DFT results

| Compound | Space group | Functional | Unit cell volume (hexagonal axes, Z = 6) [Å³] |
|---|---|---|---|
| Y(NH₂)₃ | R3̄ | r2SCAN | 587.4 |